Computed values

Tl2SrSnO6 (space group R3) by r2SCAN+SOC -> r2SCAN gap with SOC 0.76 eV
SrCa<sub>2</sub>SnBr<sub>8</sub> (strontium calcium tin bromide) (space group P2/m) by r2SCAN+SOC -> r2SCAN gap with SOC 3.37 eV
BiNb3(PO4)6 (space group R3) by r2SCAN+SOC -> r2SCAN gap with SOC 2.84 eV
MgGaAlTe<sub>3</sub>Se (space group P1) by r2SCAN+SOC -> r2SCAN gap with SOC 1.75 eV
C<sub>7</sub>H<sub>10</sub>NO<sub>5</sub>P (space group P-1) by r2SCAN+SOC -> r2SCAN gap with SOC 3.75 eV
AgAuGa<sub>2</sub>Te<sub>4</sub> (silver gold gallium telluride) (space group I-4) by r2SCAN+SOC -> r2SCAN gap with SOC 0.14 eV
BaCaGa<sub>4</sub>O<sub>8</sub> (barium calcium gallium oxide) (space group P-31m) by r2SCAN+SOC -> r2SCAN gap with SOC 3.46 eV
C17H12O3S (space group P21) by r2SCAN+SOC -> r2SCAN gap with SOC 1.09 eV
CuGaW<sub>2</sub>O<sub>8</sub> (copper gallium tungsten oxide) (space group C2/c) by r2SCAN+SOC -> r2SCAN gap with SOC 0.87 eV
FrKPo<sub>2</sub> (space group P-6m2) by r2SCAN+SOC -> r2SCAN gap with SOC 0.00 eV